r²SCAN predicts that SrLaCuGaO5 (space group Cc) has an average electron effective mass of 1.30 mₑ. r²SCAN+U+rVV10 predicts that Tl5Mn3Cl12 (space group P-62m, No. 189) has a N(E_F) with SOC of 0.34 per eV per atom. HSE gives Sn2Sb2Te3Se2 (space group Cm) a calculated E_g of 0.0 eV. r²SCAN+U gives Tl2CoMnCl6 (space group P-1, No. 2) an opposite-spin valence band edge below the VBM of 0.20 eV and a conduction band edge splitting ΔE_c between spin channels of 1.38 eV. GGA-PBEsol predicts that HfSe4 (space group P4/mcc, No. 124) has a calculated E_g of 0.0 eV. optB86b-vdW predicts that MoPt7 (space group P-6m2, No. 187) has a calculated E_g of 0.0 eV. HSE gives BiPtInO6 (space group P42nm) a calculated E_g (direct) of 1.03 eV, a calculated band-gap energy (incl. SOC) of 1.12 eV and a calculated direct band gap with SOC of 1.16 eV. r²SCAN+rVV10 gives Cs5NbO4F2 (space group Amm2) a distance to the convex hull of 28 meV/atom, a cohesive energy per atom of 4.55 eV atom⁻¹ and a volumetric mass density of 4.64 g/cm^3. r²SCAN gives largely disordered La3Ti/amorphous Al2O3, with 4.5 interfacial O atoms per nm² (remark: a learned potential made the glass; this method failed its lab check) an effective work function of 2.829 eV. r²SCAN gives Nb3W (space group Fm-3m) a calculated E_g of 0.0 eV. r²SCAN gives Co3RuGa4 (space group Pmmm) an average QTAIM atomic volume of Co of 12.1 Å3, an average QTAIM atomic volume of Ru of 16.1 Å3 and an average QTAIM atomic volume of Ga of 11.3 Å3. r²SCAN predicts that RhPtSn (space group P63/mmc) has an orbital-resolved DOS at E_F for Rh 4d (eV⁻¹ per Rh atom) of 0.46, an orbital-resolved DOS at E_F for Pt 5d (eV⁻¹ per Pt atom) of 0.26, an orbital-resolved DOS at E_F for Sn 5s (eV⁻¹ per Sn atom) of 0.021 and an orbital-resolved DOS at E_F for Sn 5p (eV⁻¹ per Sn atom) of 0.17. r²SCAN+rVV10 with HSE06 band edges predicts that an α2-Ti3Al(10-10)/monoclinic SrBi2O4(100) Schottky contact (remark: this method failed a lab check: a barrier's change between two metals on one substrate) has an n-type SBH of 0.73 eV and a p-type SBH of 2.81 eV. HSE06 + spin-orbit coupling gives holes in Cd3Se2S (space group Cc) a S (900 K, doping 1e+18 cm⁻³) of 686 μV K⁻¹, a S (900 K, doping 1e+19 cm⁻³) of 488 μV K⁻¹, a S (900 K, doping 1e+20 cm⁻³) of 295 μV K⁻¹ and a S (900 K, doping 1e+21 cm⁻³) of 129 μV K⁻¹. r²SCAN with HSE06 band edges gives Mo3Ag on amorphous SiO2 (remark: a learned potential made the glass; doubtful) a p-type SBH of 5.27 eV. HSE06+BSE predicts that CH3N3O2Se (space group P-1) (on the lattice of CH3N3O2S) has an exciton binding energy (lowest direct state) of 3.134 eV and a lowest optically allowed excitonic transition energy of 3.054 eV.